amorphous Si72Sc28 oxynitride with 28% N by HSE06 (remark: a learned potential made the glass) → calculated gap with tail states 4.305 eV